First-principles data

Q: What does r2SCAN give for Ni2Pd4Te in I4/mmm?
A: The density is 10.37 g/cm³ and the cohesive energy is 4.08 eV/atom.

Task: estimate the PBEsol result for TaWOsB in Cmc21.
Answer: density 17.97 g/cm³, energy above competing phases 120 meV/atom and states at Fermi level 0.28 per eV per atom

Task: estimate the r2SCAN result for Sr3AuPO2 in P3.
Answer: density 6.02 g/cm³, energy above competing phases 109 meV/atom, cohesive energy 4.60 eV/atom and states at Fermi level 0.04 per eV per atom

As measured, ThN (Fm-3m) has a density of 11.9 g/cm³ and a cohesive energy of 7.39 eV per atom (heats of formation).
Task: estimate the r2SCAN result for rock-salt ThN in Fm-3m.
Answer: density 11.83 g/cm³, energy above competing phases -94 meV/atom, cohesive energy 7.09 eV/atom and states at Fermi level 0.51 per eV per atom

Q: What does rev-vdW-DF2 give for CsNbOF4 in C2?
A: The density is 4.23 g/cm³ and the energy above competing phases is 16 meV/atom.

Q: What does r2SCAN give for WCu6Al5 in Cmmm?
A: The density is 7.357 g/cm³, the mean distance to the nearest neighbour is 2.496 Å and the mean distance from the W site to its 14 nearest neighbours is 2.755 Å.

Task: estimate the r2SCAN result for La8In in I4/mmm.
Answer: density 6.34 g/cm³ and states at Fermi level 1.32 per eV per atom

Q: What does r2SCAN+rVV10 give for amorphous B0.44Ge0.36Si0.2Ox (remark: a learned potential made the glass)?
A: The density is 2.68 g/cm³.

Task: estimate the r2SCAN result for Ag4RuO5 in P-1.
Answer: density 7.40 g/cm³ and cohesive energy 3.66 eV/atom

Q: What does r2SCAN+rVV10 give for Cs4Ag2Te3 in Pm?
A: The density is 4.42 g/cm³, the energy above competing phases is 102 meV/atom and the cohesive energy is 2.71 eV/atom.

Task: estimate the r2SCAN result for LiPaO3 in Cmcm.
Answer: density 8.26 g/cm³, energy above competing phases -37 meV/atom and cohesive energy 6.71 eV/atom

Q: What does r2SCAN give for TlHfO(AsO4) in Pna21?
A: The density is 6.76 g/cm³, the energy above competing phases is -17 meV/atom and the cohesive energy is 5.42 eV/atom.

Q: What does r2SCAN+rVV10 give for HfW2O8 in C2/c?
A: The density is 8.10 g/cm³, the energy above competing phases is 32 meV/atom and the cohesive energy is 6.92 eV/atom.

Task: estimate the r2SCAN+U result for Y5W4Mo2O26 in P-1.
Answer: density 5.57 g/cm³ and energy above competing phases 66 meV/atom

Task: estimate the r2SCAN+rVV10 result for Ru2Pd3Sb5 in C2/m.
Answer: density 9.62 g/cm³, energy above competing phases 55 meV/atom, cohesive energy 4.38 eV/atom and states at Fermi level 0.38 per eV per atom

Q: What does r2SCAN+rVV10 give for Pd6SnBi2 in Pnma?
A: The density is 12.16 g/cm³, the cohesive energy is 4.25 eV/atom and the states at Fermi level is 0.38 per eV per atom.